YPdAuIn (space group F-43m, cubic) by r2SCAN -> N(EF) with SOC 0.47 per eV per atom